compound	symmetry	functional	volume of the conventional unit cell [Å³]	number of atoms in the cell
Ti10CdIn	C2/m, #12	optPBE-vdW	429.3	24